When LiAg3Bi2O6 (space group C2) is calculated with r²SCAN, the net moment m per formula unit is 0.00 Bohr magnetons.

When RuCoSi (space group F-43m) is calculated with vdW-DF-cx (remark: another spin order may be lower), the net moment is 1.40 μB/formula unit.

We ran r²SCAN+rVV10 on C12H13CuN3O6 (space group P-1) and found that its total magnetic moment is 0.00 μB per formula unit.

When LaRh (space group Cmcm) is calculated with r²SCAN, the net magnetic moment is 0.00 μB/formula unit.

We ran r²SCAN on Hf6N (space group P-31m) and found that its net moment is 0.00 μB/formula unit.

When KLiBeS2 (space group I-4m2) is calculated with r²SCAN, the magnetic moment is 0.00 μB per formula unit.

When CaSnSe2 (space group R-3m) is calculated with r²SCAN+rVV10, the net magnetic moment is 0.00 μB per formula unit.

When Au4MnTe4 (space group I-42m) is calculated with AM05 (remark: another spin order may be lower), the total magnetic moment is 3.83 μB/formula unit.

We ran r²SCAN on Li3In5O9 (space group Cm) and found that its net moment is 0.00 μB/formula unit.

We ran r²SCAN on SmMnSi2 (space group Cmcm) (remark: 4f moments left out) and found that its net moment per formula unit is 0.00 μB.

We ran GGA-PBE on RbNi2Se2 (space group I4/mmm) and found that its magnetic moment is 0.00 μB per formula unit.

When Tl2ZnBr4 (space group P4_2/mcm) is calculated with r²SCAN+rVV10, the net moment is 0.00 μB/formula unit.

We ran r²SCAN on LaYB4C4 (space group P4/m) and found that its magnetic moment is 0.00 μB/formula unit.

When Mn6S4SeTe (space group Cm) is calculated with GGA-PBEsol (remark: not the ground state), the net moment per formula unit is 27.68 μB.

We ran HSE on FeIrRhGe (space group F-43m) (remark: doubtful: the cells may be in different spin or electronic states, so their differences needn't come from the stated change; another spin order may be lower) and found that its total magnetic moment per formula unit is 3.6 μB.

We ran r²SCAN+U+rVV10 on Li2CuO3 (space group C2/m) (remark: the magnetic order is undecided) and found that its net moment per formula unit is 1.00 μB.